First-principles data

B3LYP gives Heusler Cu2NiSn a magnetic moment of 0.00 μB per formula unit.
r2SCAN+rVV10 gives LiMgZn12AlGeF32 [No. 1] a magnetic moment of 0.00 μB per formula unit.
r2SCAN+rVV10 predicts that Be2HfS4 [No. 164] has a magnetic moment of 0.00 μB per formula unit.
r2SCAN+rVV10 predicts that GeIr2O7 [No. 20] (remark: the magnetic order is undecided) has a magnetic moment of 0.64 μB per formula unit.